First-principles data

- O3-NaRhO2 (R-3m), F on O's site: r²SCAN with HSE06 band edges number of unpaired electrons per defect of charge +1 0.00, number of unpaired electrons per defect of charge 0 1, number of unpaired electrons per defect of charge -1 0.00
- Cd27Te23Se4 (#216): r²SCAN+rVV10 V/N 34 Å3/atom
- RbLuS2 (R-3m): r²SCAN+rVV10 Rb root mean square displacement (1D RMSD) at 298 K 0.118 Å, Lu root mean square displacement (1D RMSD) at 298 K 0.084 Å, S root mean square displacement (1D RMSD) at 298 K 0.088 Å
- LaPt4Zn (#216), substitutional Cu on the Pt site, 1 in 16: PBEsol substitution energy 0.5 eV